Calculated properties

- Ba2SrTi3O9 in P3m1: MACE-MPA-0+D3(BJ) (machine-learned potential) conventional cell volume (15 atoms) 191.2 Å³
- Li5NbO5 in C2/m: r²SCAN+rVV10 cell volume 210.8 Å³, number of atoms in the cell 22, volume per atom 9.580 Å³
- Sc2GaF9 in P-3m1: DFT-HSE06 unit-cell volume (Z = 1) 185.6 Å³
- YGa2AlP4 in Pm: MACE-MPA-0 (machine-learned potential) unit cell volume (Z = 1) 184.1 Å³
- RbAuTe in Cmcm: r²SCAN+rVV10 unit cell volume (12 atoms) 441.5 Å³
- CaHgO2 in R-3m: DFT (LDA) conventional cell volume (hexagonal axes) 194.4 Å³, number of atoms in the cell 12
- BaAg2AlS4 in I222: DFT-r2SCAN unit cell volume (Z = 2) 366.9 Å³, volume per atom 22.93 Å³
- CaAgZnSi2 in I-4m2: DFT-r2SCAN unit cell volume 184.0 Å³, number of formula units Z 2
- LaCuSb in P-6m2: DFT-HSE06 volume of the unit cell (3 atoms) 74.66 Å³
- FeUO4 in Pna21: r²SCAN+U cell volume V (24 atoms) 306.0 Å³, volume per atom 12.75 Å³
- TaNi6Sn in P4/mmm: DFT-r2SCAN unit cell volume 98.25 Å³, number of formula units Z 1
- HfAg in P4/nmm: PET-OMAD-S (machine-learned potential) unit cell volume (Z = 2) 75.32 Å³
- Cs12O3Te2 in Pm: DFT-r2SCAN unit-cell volume (17 atoms) 906.8 Å³
- RbSrSbCl6 in P312: DFT-r2SCAN volume of the unit cell 321.2 Å³, number of formula units Z 1, volume per atom 35.69 Å³
- Er9Fe10Ge10 in Immm: DFT-r2SCAN unit cell volume (58 atoms) 1019 Å³
- BaNb2O6 in C2/m: mBEEF cell volume V (Z = 2) 284.3 Å³
- TiGe2 in P6222: PET-MAD-S 1.6 (machine-learned potential) volume of the unit cell (Z = 3) 142.3 Å³
- Ba2BiNbO6 in I4/m: DFT-PBEsol cell volume V 309.3 Å³, number of atoms in the cell 20
- ZnIn2O2Cl4 in C2/m: vdW-DF-cx unit-cell volume 357.3 Å³, number of formula units Z 2, volume per atom 19.85 Å³
- WB6 in R-3m: DFT-r2SCAN cell volume (hexagonal axes, 84 atoms) 667.0 Å³
- V5Ni in Cmmm: DFT-PBEsol volume of the unit cell (Z = 2) 149.2 Å³
- In in R-3m: DFT-PBE unit cell volume (hexagonal axes) 82.57 Å³, number of atoms in the cell 3, volume per atom 27.52 Å³
- Ga3PAsSb in Cm: DFT-PBE conventional cell volume (12 atoms) 294.9 Å³
- Ho2CoPa4O14 in C2: r²SCAN+U unit cell volume 527.9 Å³, number of formula units Z 2